First-principles data

At the r2SCAN level, Cs2Tl2V2O7 in P-3m1 shows a volume of the unit cell (Z = 1) of 265.2 Å³.
At the PET-MAD-S 1.6+D3(BJ) (machine-learned potential) level, monoclinic B1 Ba1 Bi1 S4 in C2/m shows a unit cell volume of 693.4 Å³, a number of formula units Z of 4 and a volume per atom of 24.76 Å³.
According to r²SCAN+U, LiFeRh2O5 in P21/m has a cell volume of 191.0 Å³ and a number of atoms in the cell of 18.
According to PBE, orthorhombic Au1 Pd1 Sn8 in C222 has a conventional cell volume of 513.2 Å³, a number of atoms in the cell of 20 and a volume per atom of 25.66 Å³.
According to PBE, defect chalcopyrite cadmium gallium telluride has a unit-cell volume of 471.6 Å³ and a number of formula units Z of 2.
According to PET-MAD-S 1.6 (machine-learned potential), AgF2 in Pbcn has a unit-cell volume of 325.0 Å³ and a number of formula units Z of 8.
According to PET-OMat-S (machine-learned potential), EuSi6 in Cmcm has a cell volume V of 524.6 Å³ and a number of formula units Z of 4.
According to PET-OMAD-S (machine-learned potential), orthorhombic Ag2 Cu1 Pb1 in Pmn2$_1$ has a volume of the conventional unit cell (Z = 2) of 145.4 Å³ and a volume per atom of 18.18 Å³.
At the PBEsol level, monoclinic Fe3 Ni2 in C2/m shows a volume of the conventional unit cell (10 atoms) of 109.1 Å³.
According to HSE06+D3, triclinic Cl2 Hg3 P2 in P-1 has a unit cell volume of 193.8 Å³ and a number of formula units Z of 1.
According to PBEsol, niningerite (magnesium sulphide) has a unit cell volume (Z = 4) of 138.8 Å³ and a volume per atom of 17.35 Å³.
At the r2SCAN level, rhombohedral bismuth in R-3m shows a volume of the unit cell (hexagonal axes) of 220.8 Å³, a number of atoms in the cell of 6 and a volume per atom of 36.80 Å³.
At the r2SCAN level, rhombohedral Rb4 S8 Sc3 Y1 in R-3m shows a conventional cell volume (hexagonal axes) of 1207 Å³ and a number of atoms in the cell of 48.
According to vdW-DF-cx, orthorhombic Ta1 Te5 in Cmcm has a unit cell volume of 714.5 Å³ and a number of formula units Z of 4.
At the r2SCAN level, monoclinic cobalt monogermanide in C2/m shows a unit-cell volume (24 atoms) of 324.5 Å³ and a volume per atom of 13.52 Å³.
At the SevenNet-0 (machine-learned potential) level, grattarolaite (Fe$_3$PO$_7$) in R3m (remark: not the ground state) shows a unit cell volume (hexagonal axes, 33 atoms) of 399.9 Å³.
At the PBE level, orthorhombic Co2 In4 Y5 in Pbam shows a unit cell volume (Z = 2) of 515.0 Å³.
According to r2SCAN, ScInAl6N8 in Cm has a volume of the conventional unit cell of 367.1 Å³, a number of atoms in the cell of 32 and a volume per atom of 11.47 Å³.
According to MACE-MPA-0 (machine-learned potential), orthorhombic Be1 Cu2 Pb1 Se4 in Fmm2 has a cell volume (Z = 4) of 728.9 Å³ and a volume per atom of 22.78 Å³.
According to r²SCAN+rVV10, rhombohedral Mg5 Sb2 Si1 in R-3m has a cell volume V (hexagonal axes, Z = 3) of 577.7 Å³.
At the PET-OMat-S+D3(BJ) (machine-learned potential) level, orthorhombic ordered Ga$_{0.75}$Al$_{0.25}$As in Pmm2 shows a unit cell volume (8 atoms) of 183.2 Å³.
At the PBE level, delta′-niobium mononitride in P6$_3$/mmc shows a unit-cell volume (4 atoms) of 43.36 Å³.
According to r2SCAN, tetragonal Ca2 La1 Mg1 in P4/mmm has a conventional cell volume (4 atoms) of 144.5 Å³.
According to HSE06, orthorhombic zinc germanium nitride has a unit cell volume of 181.9 Å³ and a number of atoms in the cell of 16.
At the PET-OMAD-S (machine-learned potential) level, ω-zirconium shows a unit-cell volume of 66.80 Å³ and a number of atoms in the cell of 3.
According to BLYP, TiNb2 in Cmcm has a cell volume V of 220.3 Å³ and a number of atoms in the cell of 12.
According to MS2, half-Heusler LiAlSn has a unit cell volume (12 atoms) of 261.6 Å³.
According to PET-OMat-S (machine-learned potential), tetragonal Ag2 Ni1 Sn1 in P4/nmm has a conventional cell volume of 136.8 Å³ and a number of formula units Z of 2.
According to LDA, trigonal Te in P3121 has a volume of the unit cell (3 atoms) of 93.21 Å³.
According to r²SCAN+rVV10, trigonal Bi2 In3 in P-3m1 has a volume of the conventional unit cell (5 atoms) of 157.3 Å³ and a volume per atom of 31.47 Å³.
At the HISS level, Ba4Ni in Pm-3m shows a unit cell volume (5 atoms) of 261.8 Å³.
At the PBEsol level, tetragonal O6 Ru1 Sn1 Sr2 in I4/m shows a conventional cell volume (Z = 2) of 252.2 Å³.